Calculated properties

When Ag2HfI8 (C2/m) is calculated with r2SCAN+rVV10, the main component V_zz of the EFG tensor at Ag is 11.3 ×10²¹ V/m², the electric field gradient asymmetry η at the silver nucleus is 0.20, the main component V_zz of the EFG tensor at Hf is -8.51 ×10²¹ V/m², the electric field gradient asymmetry η at the hafnium nucleus is 0.70, the Hf NQCC (absolute value) is 693 MHz and the position of the highest-frequency peak in the hafnium NQR spectrum is 141 MHz.

When C₁₁H₁₂BrClN₂O₂ (P-1) is calculated with r2SCAN+rVV10, the main component V_zz of the EFG tensor at Br is 73.1 ×10²¹ V/m², the electric field gradient asymmetry η at the bromine nucleus is 0.11, the Br NQCC (absolute value) is 546 MHz, the position of the highest-frequency peak in the bromine NQR spectrum is 274 MHz, the main component V_zz of the EFG tensor at Cl is -2.25 ×10²¹ V/m² and the electric field gradient asymmetry η at the chlorine nucleus is 0.36.

When TiIr (P4/mmm) is calculated with r2SCAN, the main component V_zz of the EFG tensor at Ti is -0.24 ×10²¹ V/m², the electric field gradient asymmetry η at the titanium nucleus is 0.00, the Ti NQCC (absolute value) is 1.45 MHz and the position of the highest-frequency peak in the titanium NQR spectrum is 0.312 MHz.

We ran r2SCAN on Cs₂RaZn₃F₁₂ (R-3m) and found that its main component V_zz of the EFG tensor at Cs is -4.63 ×10²¹ V/m², its electric field gradient asymmetry η at the cesium nucleus is 0.00, its Cs NQCC (absolute value) is 0.384 MHz, its position of the highest-frequency peak in the cesium NQR spectrum is 0.082 MHz, its main component V_zz of the EFG tensor at Ra is 9.29 ×10²¹ V/m² and its electric field gradient asymmetry η at the radium nucleus is 0.00.

We ran r2SCAN on Sr4Th3PuN8 (R-3m) and found that its main component V_zz of the EFG tensor at Th is 39.9 ×10²¹ V/m², its electric field gradient asymmetry η at the thorium nucleus is 0.17, its Th NQCC (absolute value) is 3003 MHz and its position of the highest-frequency peak in the thorium NQR spectrum is 896 MHz.

When Cs₃Ac₂NpTe₆ (C2/m) is calculated with r2SCAN+rVV10, the main component V_zz of the EFG tensor at Ac is 6.25 ×10²¹ V/m² and the electric field gradient asymmetry η at the actinium nucleus is 0.12.

When Rb2MoF6 (P-3m1) is calculated with r2SCAN+U, the main component V_zz of the EFG tensor at Rb is -0.178 ×10²¹ V/m², the electric field gradient asymmetry η at the rubidium nucleus is 0.00, the Rb NQCC (absolute value) is 0.573 MHz, the position of the highest-frequency peak in the rubidium NQR spectrum is 0.287 MHz, the main component V_zz of the EFG tensor at Mo is 20.0 ×10²¹ V/m² and the electric field gradient asymmetry η at the molybdenum nucleus is 0.00.

We ran r2SCAN+U+rVV10 on NaCu2HfCl8 (P-1) and found that its main component V_zz of the EFG tensor at Na is -0.35 ×10²¹ V/m², its electric field gradient asymmetry η at the sodium nucleus is 0.07, its Na NQCC (absolute value) is 0.880 MHz, its position of the highest-frequency peak in the sodium NQR spectrum is 0.440 MHz, its main component V_zz of the EFG tensor at Cu is -6.01 ×10²¹ V/m² and its electric field gradient asymmetry η at the copper nucleus is 0.05.

We ran r2SCAN on ErCuAl (P-62m) and found that its main component V_zz of the EFG tensor at Al is 0.60 ×10²¹ V/m², its electric field gradient asymmetry η at the aluminum nucleus is 0.00, its Al NQCC (absolute value) is 2.13 MHz and its position of the highest-frequency peak in the aluminum NQR spectrum is 0.640 MHz.

When K₄EuGe₂Se₆ (C2) is calculated with r2SCAN+rVV10, the main component V_zz of the EFG tensor at Eu is -2.98 ×10²¹ V/m², the electric field gradient asymmetry η at the europium nucleus is 0.17, the Eu NQCC (absolute value) is 65.0 MHz, the position of the highest-frequency peak in the europium NQR spectrum is 19.4 MHz, the main component V_zz of the EFG tensor at Ge is -5.54 ×10²¹ V/m² and the electric field gradient asymmetry η at the germanium nucleus is 0.10.

We ran r2SCAN+U+rVV10 on FeSb₂F₈ (P-1) and found that its main component V_zz of the EFG tensor at Fe is 17.1 ×10²¹ V/m², its electric field gradient asymmetry η at the iron nucleus is 0.07, its main component V_zz of the EFG tensor at Sb is -31.4 ×10²¹ V/m², its electric field gradient asymmetry η at the antimony nucleus is 0.11, its Sb NQCC (absolute value) is 412 MHz and its position of the highest-frequency peak in the antimony NQR spectrum is 123 MHz.

When Zr₃Pd₂CuZn₃ (P-62m) is calculated with r2SCAN, the main component V_zz of the EFG tensor at Zn is -2.30 ×10²¹ V/m², the electric field gradient asymmetry η at the zinc nucleus is 0.37, the Zn NQCC (absolute value) is 6.79 MHz and the position of the highest-frequency peak in the zinc NQR spectrum is 1.98 MHz.

When BiOTeSe₂ (P4/nmm) is calculated with r2SCAN, the main component V_zz of the EFG tensor at Bi is -5.06 ×10²¹ V/m², the electric field gradient asymmetry η at the bismuth nucleus is 0.00, the Bi NQCC (absolute value) is 51.6 MHz, the position of the highest-frequency peak in the bismuth NQR spectrum is 8.61 MHz, the main component V_zz of the EFG tensor at O is -1.84 ×10²¹ V/m² and the electric field gradient asymmetry η at the oxygen nucleus is 0.00.

When LaIrIn2 (Cmcm) is calculated with r2SCAN, the main component V_zz of the EFG tensor at La is 11.8 ×10²¹ V/m², the La NQCC (absolute value) is 58.9 MHz, the position of the highest-frequency peak in the lanthanum NQR spectrum is 12.4 MHz, the main component V_zz of the EFG tensor at In is 8.45 ×10²¹ V/m² and the electric field gradient asymmetry η at the indium nucleus is 0.16.

When Rb₂NiBr₂Cl₄ (I4/mmm) is calculated with r2SCAN+U+rVV10, the main component V_zz of the EFG tensor at Cl is 26.0 ×10²¹ V/m², the electric field gradient asymmetry η at the chlorine nucleus is 0.01, the Cl NQCC (absolute value) is 51.3 MHz and the position of the highest-frequency peak in the chlorine NQR spectrum is 25.7 MHz.

When Ti₇Rh (Immm) is calculated with r2SCAN, the main component V_zz of the EFG tensor at Rh is -5.94 ×10²¹ V/m² and the electric field gradient asymmetry η at the rhodium nucleus is 0.38.

When Mn₂InCr₃Se₈ (R-3m) is calculated with r2SCAN, the main component V_zz of the EFG tensor at Mn is -0.80 ×10²¹ V/m², the electric field gradient asymmetry η at the manganese nucleus is 0.00, the Mn NQCC (absolute value) is 6.39 MHz, the position of the highest-frequency peak in the manganese NQR spectrum is 1.92 MHz, the main component V_zz of the EFG tensor at In is -2.24 ×10²¹ V/m² and the electric field gradient asymmetry η at the indium nucleus is 0.00.

We ran r2SCAN+rVV10 on Ba₂MgAu₄Sb₃ (P-4m2) and found that its main component V_zz of the EFG tensor at Ba is -3.76 ×10²¹ V/m², its electric field gradient asymmetry η at the barium nucleus is 0.91, its Ba NQCC (absolute value) is 21.5 MHz, its position of the highest-frequency peak in the barium NQR spectrum is 12.1 MHz, its main component V_zz of the EFG tensor at Mg is -0.58 ×10²¹ V/m² and its electric field gradient asymmetry η at the magnesium nucleus is 0.00.

We ran r2SCAN on NiPdCuAl (I-4m2) and found that its main component V_zz of the EFG tensor at Ni is 3.20 ×10²¹ V/m², its electric field gradient asymmetry η at the nickel nucleus is 0.00, its Ni NQCC (absolute value) is 12.5 MHz, its position of the highest-frequency peak in the nickel NQR spectrum is 6.26 MHz, its main component V_zz of the EFG tensor at Pd is 5.25 ×10²¹ V/m² and its electric field gradient asymmetry η at the palladium nucleus is 0.00.

We ran r2SCAN+rVV10 on LiNpZrSe₄ (Imma) and found that its main component V_zz of the EFG tensor at Li is 0.01 ×10²¹ V/m², its main component V_zz of the EFG tensor at Zr is -3.55 ×10²¹ V/m², its electric field gradient asymmetry η at the zirconium nucleus is 0.68, its Zr NQCC (absolute value) is 15.1 MHz and its position of the highest-frequency peak in the zirconium NQR spectrum is 4.21 MHz.

When Pb₂CuO₂Cl₂ (I4/mmm) is calculated with r2SCAN+U+rVV10, the main component V_zz of the EFG tensor at Pb is -3.85 ×10²¹ V/m², the electric field gradient asymmetry η at the lead nucleus is 0.00, the main component V_zz of the EFG tensor at Cu is -12.5 ×10²¹ V/m², the electric field gradient asymmetry η at the copper nucleus is 0.00, the Cu NQCC (absolute value) is 66.6 MHz and the position of the highest-frequency peak in the copper NQR spectrum is 33.3 MHz.

We ran r2SCAN+rVV10 on Cu2TeI4 (I4/m) and found that its main component V_zz of the EFG tensor at I is 32.9 ×10²¹ V/m², its electric field gradient asymmetry η at the iodine nucleus is 0.10, its I NQCC (absolute value) is 548 MHz and its position of the highest-frequency peak in the iodine NQR spectrum is 164 MHz.

We ran r2SCAN+rVV10 on CuAuTe₂ (C2/m) and found that its main component V_zz of the EFG tensor at Cu is 1.20 ×10²¹ V/m², its electric field gradient asymmetry η at the copper nucleus is 0.80, its Cu NQCC (absolute value) is 6.37 MHz, its position of the highest-frequency peak in the copper NQR spectrum is 3.51 MHz, its main component V_zz of the EFG tensor at Te is 20.2 ×10²¹ V/m² and its electric field gradient asymmetry η at the tellurium nucleus is 0.00.

When Ba₂Y₂Bi₂S (I4/mmm) is calculated with r2SCAN+rVV10, the main component V_zz of the EFG tensor at Ba is -6.68 ×10²¹ V/m², the electric field gradient asymmetry η at the barium nucleus is 0.00, the Ba NQCC (absolute value) is 38.1 MHz, the position of the highest-frequency peak in the barium NQR spectrum is 19.1 MHz, the main component V_zz of the EFG tensor at Y is -12.5 ×10²¹ V/m² and the electric field gradient asymmetry η at the yttrium nucleus is 0.44.